Within r²SCAN, Fe3Al2Si (space group P-3m1) is found to have a Fe 3d contribution to N(E_F) in states per eV per Fe atom of 0.77, an Al 3p contribution to N(E_F) in states per eV per Al atom of 0.081 and a Si 3p contribution to N(E_F) in states per eV per Si atom of 0.098.